Simulation summary

Pb5S2Se2Te (space group C2/m) was studied in r2SCAN, where its unit-cell volume equals 589.4 Å³ and its number of formula units Z equals 2.
NaPd3H2 (space group Cmmm) was studied in r2SCAN, where its unit-cell volume (12 atoms) equals 136.7 Å³.
AuI (space group P4_2/ncm) was studied in PET-OMat (a learned potential that was trained on PBE), at its own relaxed structure and not DFT's, where its unit-cell volume (8 atoms) equals 314.3 Å³.
Within r2SCAN, spinel CdGa2O4 is found to have a unit-cell volume of 645.0 Å³ and a number of formula units Z of 8.
Rb4(O2)2Cl (space group P2/m) was studied in r2SCAN+rVV10, where its unit-cell volume equals 237.9 Å³ and its number of formula units Z equals 1.
NiCo6Al (space group P4/mmm) was studied in PBEsol, where its unit-cell volume (8 atoms) equals 85.42 Å³.
Co12PdCu2 (space group C2/m) was studied in r2SCAN, where its unit-cell volume equals 672.6 Å³ and its number of atoms in the cell equals 60.
GeInSbS4 (space group I-4m2) was studied in PET-OMat-S (machine-learned potential), where its unit-cell volume equals 318.4 Å³ and its number of formula units Z equals 2.
Within PBE, In2Al3Sb5 (space group R3m) is found to have a unit-cell volume (hexagonal axes) of 988.2 Å³ and a number of atoms in the cell of 30.
Within r2SCAN+rVV10, Ti2VW (space group Fm-3m) is found to have a unit-cell volume (16 atoms) of 252.5 Å³.
Within r2SCAN+rVV10, NiTaTe5 (space group Cmcm) is found to have a unit-cell volume of 747.6 Å³, a number of atoms in the cell of 28 and a volume per atom of 26.70 Å³.
Within CHGNet 0.3.0 (machine-learned potential), Li2NiO2 (space group P-3m1) is found to have a unit-cell volume (Z = 1) of 43.34 Å³.
Within r2SCAN+D3(BJ), Sc2NbVSi2 (space group P-4m2) is found to have a unit-cell volume (Z = 1) of 103.6 Å³.
PbI2 (space group P-3m1) was studied in HSE06+D3, where its unit-cell volume equals 120.6 Å³, its number of formula units Z equals 1 and its volume per atom equals 40.20 Å³.
Cd3Se2Te (space group P3m1) was studied in bond-order (force field), where its unit-cell volume equals 177.3 Å³, its number of formula units Z equals 1 and its volume per atom equals 29.55 Å³.
In4P3As (space group Amm2) was studied in GFN1-xTB (tight binding), where its unit-cell volume equals 430.6 Å³, its number of atoms in the cell equals 16 and its volume per atom equals 26.92 Å³.
Within LDA, HfZrSnC (space group P-3m1) is found to have a unit-cell volume of 135.4 Å³, a number of atoms in the cell of 8 and a volume per atom of 16.93 Å³.
Within r2SCAN, TiNbSbO6 (space group Cc) is found to have a unit-cell volume of 445.3 Å³ and a number of atoms in the cell of 36.
Within r2SCAN+rVV10, NaNbO2 (space group P63/mmc) is found to have a unit-cell volume (Z = 2) of 86.24 Å³ and a volume per atom of 10.78 Å³.
Tl4In4I3ClBr4 (space group I4mm) was studied in PBE, where its unit-cell volume equals 1140 Å³ and its number of atoms in the cell equals 32.
Within r2SCAN+rVV10, KAcS2 (space group P63/mmc) is found to have a unit-cell volume (8 atoms) of 247.2 Å³.
Within r2SCAN, HfTa7Ge8As7Se (space group P4mm) is found to have a unit-cell volume of 412.1 Å³ and a number of atoms in the cell of 24.
Within r2SCAN, MnCrMoO6 (space group P4_2nm) is found to have a unit-cell volume (Z = 2) of 181.6 Å³.
TlV(SO4)2 (space group R-3) was studied in r2SCAN+U, where its unit-cell volume (hexagonal axes, 36 atoms) equals 502.6 Å³.
Within PBE, ZnSO4 (space group F-43m) is found to have a unit-cell volume (Z = 4) of 487.5 Å³.
LiIO3 (space group R-3) was studied in r2SCAN+rVV10, where its unit-cell volume (hexagonal axes, Z = 6) equals 410.1 Å³.
Within r2SCAN, MnFe5Al4 (space group Pmmm) is found to have a unit-cell volume of 128.2 Å³ and a number of formula units Z of 1.
Within r2SCAN+rVV10, BaMnAl3 (space group Pm-3m) is found to have a unit-cell volume (Z = 1) of 106.7 Å³.
Within r2SCAN+U, BaNiO2 (space group Cmcm) is found to have a unit-cell volume of 251.2 Å³ and a number of atoms in the cell of 16.
Within r2SCAN+rVV10, LiGeO2F (space group C2/m) is found to have a unit-cell volume of 198.0 Å³ and a number of atoms in the cell of 20.
Within rVV10, Kr (space group Fm-3m) is found to have a unit-cell volume (4 atoms) of 169.0 Å³.
Within PET-OMat-S (machine-learned potential), MnPdCo2Ni4 (space group Pmm2) is found to have a unit-cell volume of 92.93 Å³, a number of formula units Z of 1 and a volume per atom of 11.62 Å³.